1. In4AlAs4Sb (R3m): DFT (PBEsol) frequency of the lowest Γ-point optical mode (negative values denote imaginary frequencies) 30.12 cm-1
2. CH3Cl (Cmc21, orthorhombic), 1.5 GPa: rVV10 frequency of the lowest Γ-point optical mode (negative values denote imaginary frequencies) 97.26 cm-1
3. PbLaKF6 (P3, trigonal): HSE06 hybrid DFT frequency of the lowest Γ-point optical mode (negative values denote imaginary frequencies) 33.11 cm-1
4. MoCu (Pmma): r2SCAN meta-GGA frequency of the lowest Γ-point optical mode (negative values denote imaginary frequencies) -85.21 cm-1
5. ScNb2B6 (P6/mmm): PET-OMat-S (machine-learned potential) frequency of the lowest Γ-point optical mode (negative values denote imaginary frequencies) 232.3 cm-1
6. In3Sc4N7 (R3m, rhombohedral): PET-OMat-S (machine-learned potential) frequency of the lowest Γ-point optical mode (negative values denote imaginary frequencies) 62.16 cm-1, average lattice thermal conductivity at room temperature 6.399 W/m·K, basal-plane (⊥ c) lattice thermal conductivity at room temperature 7.282 W/m·K, lattice thermal conductivity κL along c at room temperature 4.634 W/m·K, direction-averaged lattice contribution to the thermal conductivity at room temperature with every element isotopically pure 6.402 W/m·K
7. TiSi2C3 (P3m1, trigonal), (10-10) biaxial strain, ε = +0.5%: r2SCAN meta-GGA frequency of the lowest Γ-point optical mode (negative values denote imaginary frequencies) 141.4 cm-1, average lattice thermal conductivity at room temperature 131.4 W/m·K, basal-plane (⊥ c) lattice thermal conductivity at room temperature 165.2 W/m·K, lattice thermal conductivity κL along c at room temperature 63.91 W/m·K, direction-averaged lattice contribution to the thermal conductivity at room temperature with every element isotopically pure 149.4 W/m·K
8. NbTaMo2C4 (Pmm2, orthorhombic): MACE-MPA-0 (machine-learned potential) frequency of the lowest Γ-point optical mode (negative values denote imaginary frequencies) -92.00 cm-1
9. Hg4SSe2Te (R3m, rhombohedral), at the lattice parameters of Cd4SSe2Te: r2SCAN meta-GGA frequency of the lowest Γ-point optical mode (negative values denote imaginary frequencies) 13.07 cm-1
10. Al3GaP2As2 (Pmm2, orthorhombic), 3 GPa: r2SCAN meta-GGA frequency of the lowest Γ-point optical mode (negative values denote imaginary frequencies) 87.67 cm-1, average lattice thermal conductivity at room temperature 43.79 W/m·K, direction-averaged lattice contribution to the thermal conductivity at room temperature with every element isotopically pure 44.30 W/m·K
11. SrBa3N4Cl2 (P1, triclinic): DFT (PBEsol) frequency of the lowest Γ-point optical mode (negative values denote imaginary frequencies) 68.71 cm-1
12. GeSn2S5Se (P3m1): rVV10 frequency of the lowest Γ-point optical mode (negative values denote imaginary frequencies) 23.57 cm-1
13. VTiP (Pmmn, orthorhombic): DFT (PBEsol) frequency of the lowest Γ-point optical mode (negative values denote imaginary frequencies) 166.3 cm-1, total EPC strength λ 0.502, mean free path of electrons at room temperature 3.538 nm
14. WLuCa2O6 (C2/m, monoclinic): r2SCAN meta-GGA frequency of the lowest Γ-point optical mode (negative values denote imaginary frequencies) 97.49 cm-1
15. TiNH (F-43m, cubic), at the lattice parameters of ZrNH: HSE06 hybrid DFT frequency of the lowest Γ-point optical mode (negative values denote imaginary frequencies) -279.0 cm-1
16. Ba2Mg2SeS3 (Pmm2), +2% uniaxial strain along [001]: r2SCAN+D3(BJ)-ATM frequency of the lowest Γ-point optical mode (negative values denote imaginary frequencies) 48.77 cm-1, orientationally averaged electronic relative permittivity εr,∞ 4.724, n∞ (orientational average) 2.173
17. CsGeO6I (P312, trigonal): PBEsol+D3(BJ) frequency of the lowest Γ-point optical mode (negative values denote imaginary frequencies) 58.66 cm-1, orientationally averaged electronic relative permittivity εr,∞ 3.189, n∞ (orientational average) 1.786, extraordinary minus ordinary refractive index -0.206
18. YBaB2O6 (R-3, rhombohedral): SevenNet-0 (machine-learned potential) frequency of the lowest Γ-point optical mode (negative values denote imaginary frequencies) 58.96 cm-1
19. MgPb2SSe2 (Imm2, orthorhombic): r2SCAN meta-GGA frequency of the lowest Γ-point optical mode (negative values denote imaginary frequencies) -32.75 cm-1
20. HfNb5 (C2/m, monoclinic), uniaxial strain ε = -1% along [100]: DFT (PBEsol) frequency of the lowest Γ-point optical mode (negative values denote imaginary frequencies) 94.07 cm-1
21. InRh2Ti (Fm-3m, cubic): DFT-LDA frequency of the lowest Γ-point optical mode (negative values denote imaginary frequencies) 146.3 cm-1
22. Sn4Au2Pd (R-3m, rhombohedral): PET-MAD-S 1.6 (machine-learned potential) frequency of the lowest Γ-point optical mode (negative values denote imaginary frequencies) 26.26 cm-1
23. AlGa2BSb4 (P3m1, trigonal), (0001) biaxial strain, ε = -1%: r2SCAN meta-GGA frequency of the lowest Γ-point optical mode (negative values denote imaginary frequencies) 39.66 cm-1
24. InKC2O6 (R-3, rhombohedral): r2SCAN meta-GGA frequency of the lowest Γ-point optical mode (negative values denote imaginary frequencies) 106.5 cm-1, orientationally averaged electronic relative permittivity εr,∞ 2.611, n∞ (orientational average) 1.616, extraordinary minus ordinary refractive index -0.221